DFT results

formula; symmetry; case; theory; mean atomic volume [Å3/atom]
YAlN2; P3m1; (0001) in-plane biaxial strain of +2%; PBEsol; 14.3
HgTh2N2Te2; P-4m2; -; HSE06; 24.9